Calculated properties

Tl2SbSe3 (space group C2/m) / r2SCAN+rVV10 / resistivity–mean free path product along the worst axis 951 ×10⁻¹⁶ Ω m²
In2CrTe6 (space group P-3m1) / r2SCAN+rVV10 / magnetic moment 0.39 Bohr magnetons per atom
MgTi2O4 (space group Fd-3m), +1% uniaxial strain along [001] / GGA-PBEsol / lowest Γ-point phonon frequency excluding acoustic modes (imaginary reported as negative) 168.8 cm⁻¹
ordered BaAg2ZnSi0.5Ge0.5 (space group Pmm2), 1/1 superlattice / HSE / cell volume per atom 23.4 Å^3/atom
Mo8ZnO10 (space group I41) / r2SCAN+U shifted to the HSE06 gap / calculated optical absorption onset relative to Eg 0.17 eV / E_onset (direct absorption, α = 10/μm) 1.63 eV / direct contribution to the absorption coefficient at 589 nm 21 per μm / η_max of an ideal 0.5 μm thick solar cell (direct transitions only) 19.3 %
MgMn(CO3)2 (space group R-3) / r2SCAN+U / shear modulus 58.2 GPa / Young's modulus of elasticity 149 GPa / Poisson's ratio 0.28 / calculated density 3.38 g/cc / modulus of hydrostatic compression 110 GPa / elastic anisotropy (universal index) 0.85
MoRb2H4Br2 (space group I4/mmm) / GGA-PBEsol / cell volume per atom 21.5 Å^3/atom
Ta2CoAl3 (space group P63/mmc), (10-10) surface, 13.2 Å film / r²SCAN / calculated band-gap energy 0.00 eV
YNiSb0.743Bi0.257 (space group F-43m), disordered solid solution / r²SCAN / cell volume per atom 21.4 Å^3/atom
YPSe4 (space group P-1) / r2SCAN+rVV10 / energy above the ground-state hull 0.0 meV per atom / cohesive energy (E_coh) 4.10 eV per atom / calculated density 4.47 g/cc
Co8BaP4 (space group I4/m) / r²SCAN / electric field gradient Vzz at Ba 13.0 ×10²¹ V/m² / EFG asymmetry (Ba) 0.00 / magnitude of CQ(Ba) 74.4 MHz / frequency of the uppermost Ba NQR line 37.2 MHz / electric field gradient Vzz at P -3.21 ×10²¹ V/m² / EFG asymmetry (P) 0.35
SiO2 (100) (P41212) on CaFe2O4-type SrIn2O4 (001) / r2SCAN+rVV10 / minimum atom–atom distance between film and substrate 1.65 Å
W2O13P3 (space group P-1) / r2SCAN+U / calculated band-gap energy 1.22 eV
Pd2Sn2S15 (space group P1) / a learned potential, on a structure that the potential relaxed and DFT didn't / mean atomic volume of the structure optimised with a machine-learned potential and not with DFT 23.41 Å^3/atom / energy of formation ΔEf from a machine-learned interatomic potential at the geometry optimized with that potential rather than DFT -0.217 eV per atom / ML-potential decomposition energy (negative if stable, structure relaxed by the potential and not by DFT) 52 meV per atom
amorphous Sn68Zn32 oxide / r2SCAN+rVV10 (remark: a learned potential made the glass) / ⟨Z*⟩ of O -2.05 e / ⟨Z*⟩ of Sn 4.04 e / ⟨Z*⟩ of Zn 2.21 e
Y2SiTe (space group R-3m) / HSE06+D3 / calculated band-gap energy 0.00 eV